Simulation summary

At the r²SCAN0 level, KSrSb (space group #129) shows an onset of the high-absorption region (α ≥ 10/μm) of 3.116 eV, a R(589 nm) of 17.95 %, a RI at 589 nm of 2.470, a k at 589 nm of 0.000, a RI at 193 nm of 1.101 and a k at 193 nm of 1.544.
According to DD-r²SCANH, BaAl2TiO6 (space group #148) has an onset of the high-absorption region (α ≥ 10/μm) of 6.533 eV, a R(589 nm) of 7.508 %, a RI at 589 nm of 1.755, a k at 589 nm of 0.000, a RI at 193 nm of 2.315 and a k at 193 nm of 0.051.